DFT results

Formula, Space group, Case, Functional, "Lowest static phonon frequency in the supercell at 600 K (SCPH, r2SCAN-corrected potential) [1/cm]", "Static ω of the softest cell-doubling phonon (T = 600 K, SCPH, r²SCAN-corrected ML potential) [1/cm]", Static frequency of the lowest Γ-point optical phonon at 600 K from SCPH with an r2SCAN-corrected potential [1/cm], Anharmonicity measure σ at 600 K from SCPH with an r2SCAN+rVV10-corrected potential, SCPH phonon free energy at 600 K using a machine-learned potential corrected to r2SCAN [meV/atom], Vibrational entropy at 600 K from SCPH with an r2SCAN-corrected machine-learning potential [J/(mol K)]
hexagonal K3Bi, P63/mmc, temperature: 600, "self-consistent phonons (a learned potential corrected by r2SCAN+rVV10, on DFT's structure as the potential relaxed it when warm)", 14, 17, 27, 0.45, -275.9, 276.8